Computed values

crystal, symmetry, theory, result
Rb₄Cu₃PuCl₁₂, "Fmmm, orthorhombic", r2SCAN+U+rVV10, Pu-projected spin moment magnitude from a calculation with spin-orbit coupling 3.88 μ_B; total spin moment (SOC included) 2.85 μB per formula unit
TiCuAuIn, "F4̄3m, cubic", r²SCAN, Ti-projected spin moment magnitude from a calculation with spin-orbit coupling 0.45 μ_B
CsRbNpCl₆, "P3̄1c, trigonal", r2SCAN+rVV10, Np-projected spin moment magnitude from a calculation with spin-orbit coupling 2.71 μ_B; total spin moment (SOC included) 2.87 μB per formula unit
Ti₆IrAu, "Pm3̄, cubic", r²SCAN, Ti-projected spin moment magnitude from a calculation with spin-orbit coupling 0.39 μ_B; total spin moment (SOC included) 1.00 μB per formula unit
Rb₃Sc₃NpS₈, "R3̄m, rhombohedral", r2SCAN+rVV10, Np-projected spin moment magnitude from a calculation with spin-orbit coupling 2.76 μ_B
NpHTeI, "R3m, rhombohedral", r2SCAN+rVV10, Np-projected spin moment magnitude from a calculation with spin-orbit coupling 2.82 μ_B; Te-projected spin moment magnitude from a calculation with spin-orbit coupling 0.29 μ_B; total spin moment (SOC included) 2.93 μB per formula unit
PuAl4, Imma, r²SCAN, Pu-projected spin moment magnitude from a calculation with spin-orbit coupling 4.72 μ_B
dicesium plutonium hexachloride, "P3̄m1, trigonal", r2SCAN+rVV10, Pu-projected spin moment magnitude from a calculation with spin-orbit coupling 3.66 μ_B; total spin moment (SOC included) 3.84 μB per formula unit